The S(O) defect in melanothallite (Cu2OCl2) (1 out of 6) was studied in r²SCAN, where its substitution energy E_sub equals 1.25 eV.
monoclinic Ca4RhAu (C2/c, monoclinic) was studied in r²SCAN, where its spectral reflectance R(λ) at 450 nm equals 49 %, its spectral reflectance R(λ) at 550 nm equals 57 %, its spectral reflectance R(λ) at 633 nm equals 60 % and its spectral reflectance R(λ) at 650 nm equals 60 %.
Within HSE06, HfP2O7 (P-1) is found to have a calculated bandgap of 7.32 eV.
Ba6Ga2O8(O2) (I4/m) was studied in r²SCAN, where its atomic volume equals 17.9 Å³/atom.
Within HSE06+SOC, the InAsP (P fraction 0.8125)/In0.8125Ga0.1875As0.3125P0.6875 heterojunction on a (001) InP substrate is found to have a conduction band discontinuity ΔE_c (positive if higher in In0.8125Ga0.1875As0.3125P0.6875) of -0.020 eV, a valence band discontinuity ΔE_v (positive if higher in InAs0.1875P0.8125) of -0.049 eV, a calculated bandgap of InAs0.1875P0.8125 of 1.166 eV and a calculated bandgap of In0.8125Ga0.1875As0.3125P0.6875 of 1.097 eV.
rhombohedral Mg2FeAsO6 (R3, rhombohedral) (absolute temperature 300 K) was studied in r2SCAN+U, where its lattice thermal conductivity κ_L in the a direction equals 12 W/(m K), its LTC along the b-axis equals 12 W/(m K) and its κ_lat (c axis) equals 12 W/(m K).
orthorhombic Al2NbVO8 (Pmma, orthorhombic) (periodic 2/2 multilayer) was studied in HSE06, where its calculated bandgap equals 4.63 eV.
Within HSE06, the Li(Hf)^× defect in orthorhombic Cs2Li2HfSe4 (C222, orthorhombic) (36-atom cell, chemical potentials of the pure elements) is found to have an energy of formation of 5.80 eV.